PET-OMat-S (machine-learned potential) predicts that BaPt2B2 (space group I4/mmm) has a volume of the conventional unit cell of 182.1 Å³ and a number of atoms in the cell of 10.